| Formula | Symmetry | Case | Functional | Remark | θ_D^el [K] |
|---|---|---|---|---|---|
| TiVW₂ | F-43m, no. 216 | - | GGA-PBEsol | - | 329.6 |
| TaCu₂ | Fmmm, no. 69 | - | PET-OMat-S (machine-learned potential) | - | 293.0 |
| Ti₃Si | Pm-3n, no. 223 | on the lattice of V3Si | GGA-PBEsol | doubtful | 589.7 |
| LaSi2NbO8 | I-4 | - | GGA-PBEsol | - | 503.9 |